Calculated properties

Crystal, Symmetry, Functional, Result
Sr3CuAg2As3, R32, DFT-HSE06, unit-cell volume (hexagonal axes) 664.4 Å³; number of atoms in the cell 27; volume per atom 24.61 Å³
β-dibarium titanate, -, DFT-r2SCAN, unit-cell volume (Z = 4) 504.0 Å³
Cr4 Ir1 Rh3, #139, DFT-r2SCAN, unit-cell volume (16 atoms) 202.8 Å³; volume per atom 12.67 Å³
Cu2 S1 Si1 Te3 Zn1, #8, r2SCANh, unit-cell volume (16 atoms) 386.2 Å³
BaMgAuSi2, F222, PET-MAD-S 1.6 (machine-learned potential), unit-cell volume (20 atoms) 439.1 Å³; volume per atom 21.96 Å³
Bi1 O2 Yb1, #166, DFT-r2SCAN, "unit-cell volume (hexagonal axes, 12 atoms) 204.2 Å³"
B1 Cd2 Na2 Rh2, #139, DFT-r2SCAN, unit-cell volume 274.4 Å³; number of formula units Z 2
Li2S, P4/nmm, DFT-HSE06, unit-cell volume (Z = 2) 86.94 Å³
In1 La6 Mg1, #187, DFT-r2SCAN, unit-cell volume 267.8 Å³; number of formula units Z 1
Hf5Sb4, P63/mcm, DFT-r2SCAN, unit-cell volume 389.3 Å³; number of atoms in the cell 18
C1 Ca3 N2 S2, #164, DFT-r2SCAN, unit-cell volume 151.7 Å³; number of atoms in the cell 8
C10H20ClNO3, Cc, r2SCAN+rVV10, unit-cell volume (140 atoms) 1119 Å³
KCoO2, P21, r2SCAN+U, unit-cell volume (16 atoms) 245.1 Å³; volume per atom 15.32 Å³
Fe4 K13 O17, #2, r2SCAN+U, unit-cell volume (34 atoms) 619.5 Å³
S1 Te1 Ti1, #164, r2SCAN+rVV10, unit-cell volume (Z = 2) 137.3 Å³
Rb2Sc2US6, C2/m, r2SCAN+rVV10, unit-cell volume (22 atoms) 597.7 Å³